DFT results

crystal & space group & system & functional & remark & result \\
\hline
cubic Co1 Nb1 Rh1 Zn1 & F-43m, #216 & - & r2SCAN+SOC & - & cobalt orbital moment m_orb for S ∥ c 0.050 Bohr magnetons; m_orb(Co) for M ∥ a 0.047 Bohr magnetons \\
tetragonal Na4 O5 U1(001) & I4/m, #87 & terminated by Na4 O5 U1 over Na4 O5 U1 & r²SCAN & - & depth of empty surface states below the conduction band minimum 0.25 eV; mean in-plane tensile surface stress 1.1 N/m \\
monoclinic Ag2 Ge1 Hg1 S4 & Pc, #7 & - & r²SCAN & - & highest infrared-active longitudinal optical mode frequency 392 cm-1 \\
monoclinic Nb1 O4 V1 & P2/c, #13 & - & r2SCAN+U & - & ⟨μ_spin(V)⟩ including induced moments 2 Bohr magnetons \\
monoclinic Ag3 Ga3 Y1 & P2_1/m, #11 & - & r²SCAN & - & ε2^inter(3 eV) 14; ε2^inter(5 eV) 5.0 \\
monoclinic C10H12O3 & P2_1, #4 & - & r2SCAN+rVV10 & - & C44 5.3 GPa; C55 5.7 GPa; C66 6.7 GPa; C15 -3.7 GPa; C25 0.4 GPa; C35 -4.6 GPa \\
amorphous Se81Si14Ge5 & - & - & r2SCAN+rVV10 & a learned potential made the glass & optical relative permittivity ε_opt 5.98; ε_static 7.37 \\
monoclinic Cu1 In1 S3 Sr1 & P2_1/m, #11 & In-on-Cu antisite, in the growth regime where the defect forms most readily & r2SCAN with HSE06 band edges & - & charge-state +2 formation energy (EF at the VB maximum) 0.16 eV; charge-state 0 formation energy (EF at the VB maximum) 2.42 eV; charge-state -1 formation energy (EF at the VB maximum) 4.23 eV; charge-state -2 formation energy (EF at the VB maximum) 5.78 eV; charge-state -3 formation energy (EF at the VB maximum) 8.06 eV \\
Y2CoCrO6 & P21/c & (11-3) surface, ending in 3 O over O, from the bulk band edges & HSE06 & - & surface IP 6.81 eV \\
trigonal B1 K1 O4 Si1 & P31c, #159 & - & r²SCAN & - & electron band mass 0.54 mₑ \\
orthorhombic Ba2 Ce1 Se5 Zn1 & Cmc2_1, #36 & - & r2SCAN+rVV10 & - & NN Zn–Se separation 2.38 Å; NN Ce–Se separation 2.77 Å; NN Ba–Se separation 3.18 Å \\
monoclinic Ag2 Au1 Sr2 & C2/m, #12 & - & r²SCAN & - & 400–700 nm absorption cross section per volume of a sphere in water in the small-particle limit 32 μm²/μm³; 700–1350 nm absorption cross section per volume of a sphere in water in the small-particle limit 7.7 μm²/μm³ \\
orthorhombic S1 Se3 Sn3 & Cmcm, #63 & - & r2SCAN+rVV10 & - & sulfur electric field gradient (Vzz) -14.3 ×10²¹ V/m²; EFG asymmetry parameter η at the S site 0.29; S quadrupolar coupling magnitude 24.0 MHz; S NQR frequency ν_NQR (highest line) 12.1 MHz \\
tetragonal Au2 In1 Pd1 & I-4m2, #119 & - & LDA (VWN) & doubtful & avg. Fermi velocity vF 8.486 10⁵ m/s \\
orthorhombic Cr1 P1 Ta1 & Pnma, #62 & - & r²SCAN & - & mean force-constant self-term for Ta 206 N/m; mean force-constant self-term for Cr 244 N/m; mean force-constant self-term for P 250 N/m \\
hexagonal Ta1 Ti5 & P-62m, #189 & - & EAM (force field) & - & V/N 17.8 Å3/atom \\
Sc2Fe2Al & Immm & - & r²SCAN & - & ρ 4.477 g/cm^3; avg. NN distance rNN 2.548 Å; unit-cell edge length a 4.108 Å; unit cell dimension b 5.144 Å; lattice parameter c 8.025 Å; mean distance between the iron site and the 10 closest atoms 2.712 Å \\
orthorhombic Pt5 V1 & Cmmm, #65 & - & r²SCAN & - & ρ 19.02 g/cm^3; avg. NN distance rNN 2.711 Å; unit-cell edge length a 3.863 Å; unit cell dimension b 11.81 Å; lattice parameter c 3.928 Å; mean distance between the vanadium site and the 12 closest atoms 2.736 Å \\
tetragonal Br5 Cs2 I1 Zr1 & I4mm, #107 & (100) in-plane biaxial strain of +1.6%, no out-of-plane cell relaxation & r²SCAN & without LO-TO splitting & maximum zone-center phonon frequency (no LO-TO splitting) 224 cm-1 \\
tetragonal Ge2 La1 Pd1 Rh1 & P4/nmm, #129 & - & r²SCAN & - & La 5d partial density of states at the Fermi level per eV per La atom 0.72; La 4f partial density of states at the Fermi level per eV per La atom 0.080; Rh 4d partial density of states at the Fermi level per eV per Rh atom 0.46; Pd 4d partial density of states at the Fermi level per eV per Pd atom 0.35; Ge 4s partial density of states at the Fermi level per eV per Ge atom 0.037; Ge 4p partial density of states at the Fermi level per eV per Ge atom 0.49 \\
monoclinic C2 F4 Lu3 Sc1 & Cm, #8 & - & HSE06 & - & Debye temperature from elastic constants 379.3 K \\
orthorhombic B1 Nb11 Si11 Ta1(121) & Imm2, #44 & - & r²SCAN & - & surface formation energy 1.84 J/m² \\
tetragonal O32 Sc23 V1 & P4/mmm, #123 & - & r²SCAN & - & V/N 11.4 Å3/atom \\
rhombohedral Eu6 O12 Re1 & R-3, #148 & - & r²SCAN & - & electronic density of states at the Fermi level N(EF) 0.63 per eV per atom \\